- NiLuP in P63/mmc, no. 194: r2SCAN meta-GGA resistivity times mean free path along worst axis 16.9 ×10⁻¹⁶ Ω m²